r²SCAN with HSE06 band edges gives interstitial N in BeCN2 [I-4m2] a transition level above valence band (+1/0) of 1.07 eV, a transition level below conduction band (+1/0) of 3.93 eV, a transition level above valence band (0/-1) of 1.87 eV, a transition level below conduction band (0/-1) of 3.13 eV, a transition level above valence band (-2/-3) of 4.36 eV and a transition level below conduction band (-2/-3) of 0.65 eV. r²SCAN+rVV10 gives BaBiSb [P21/m, no. 11] a reflectance (450 nm) of 47 %, a reflectance (550 nm) of 49 %, a reflectance (633 nm) of 47 % and a reflectance (650 nm) of 46 %. DFT-r2SCAN predicts that KIrO3 [Pn-3] has a states at Fermi level with spin-orbit coupling of 0.42 per eV per atom and a cohesive energy with spin-orbit coupling of 4.40 eV/atom. r²SCAN + spin-orbit coupling predicts that YAgMgTe3 [P21/m, no. 11] (remark: The undoped crystal's own electrons and holes change the coefficient by 10 μV/K or more up to 10¹⁸ per cm³ at 600 K and up to 10¹⁹ at 900 K, and the second set's often at heavier doping and lower temperature too. Those values, of which some even have their sign reversed, hang on the gap, and on giving electrons and holes the same relaxation time. r2SCAN usually makes a gap too narrow. HSE06 gives these bands a gap of 0.89 eV) has a undoped conductivity over relaxation time (third, 300 K) of 3.7e-06 ×10¹⁸ per Ω m s, a undoped conductivity over relaxation time (third, 600 K) of 0.0037 ×10¹⁸ per Ω m s and a undoped conductivity over relaxation time (third, 900 K) of 0.047 ×10¹⁸ per Ω m s. PBEsol+DMFT at 600 K, paramagnetic gives Ba2Nb5O9 [P4/mmm, no. 123] a mass enhancement by DMFT of 1.17, an electronic heat capacity coefficient γ by DMFT, per formula unit of 9.4 mJ/(mol K²), an instantaneous local moment by DMFT of 1.552 μB, a lasting local moment by DMFT of 0.17 μB and a paramagnet's gap by DMFT of 0.0 eV. DFT-r2SCAN predicts that GdRh2B2C [I4/mmm, no. 139] has a nearest neighbours (B–C) of 1.50 Å, a nearest neighbours (Rh–B) of 2.18 Å and a nearest neighbours (Gd–C) of 2.68 Å. DFT-r2SCAN gives BaNiGa3 [Cmcm, no. 63] a width of hyperbolic range of 0.00 eV and a mean interband ε2 from 800 to 2500 nm of 44. DFT-r2SCAN predicts that K4MgF6 [R-3c, no. 167] has a mean electron mass of 0.60 m_e.